Computed values

SnF4 [I4/mmm], electrons | r2SCAN + SOC | thermopower S with 1e+18 carriers/cm³ at 900 K -565 μV/K | thermopower S with 1e+19 carriers/cm³ at 900 K -368 μV/K | thermopower S with 1e+20 carriers/cm³ at 900 K -182 μV/K
Re2Th2Si2C [C2/m], n-type carriers | r2SCAN + SOC (remark: The undoped crystal's own electrons and holes change the coefficient by 10 μV/K or more up to 10²¹ per cm³ at 300 K, up to 10²¹ at 600 K and up to 10²¹ at 900 K, and the second set's often at heavier doping and lower temperature too. Those values hang on the overlap, and on giving electrons and holes the same relaxation time. r2SCAN can close a real gap. HSE06 gives these bands no gap) | thermopower S with 1e+18 carriers/cm³ at 900 K -7 μV/K | thermopower S with 1e+19 carriers/cm³ at 900 K -7 μV/K | thermopower S with 1e+20 carriers/cm³ at 900 K -10 μV/K | thermopower S with 1e+21 carriers/cm³ at 900 K -31 μV/K